{"formula": "Sr3Ga3Ge2SbO14", "sg": "P321, trigonal", "xc": "r²SCAN", "remark": "signs depend on the cell's orientation", "SHG coefficient d11 [pm/V]": -1.20}
{"formula": "BaSr2O3", "sg": "P-3m1, trigonal", "case": "conduction electrons", "xc": "r2SCAN with spin–orbit coupling", "maximum power factor divided by relaxation time at 300 K [×10¹⁰ W/(m K² s)]": 11, "maximum power factor divided by relaxation time at 600 K [×10¹⁰ W/(m K² s)]": 30, "maximum power factor divided by relaxation time at 900 K [×10¹⁰ W/(m K² s)]": 51}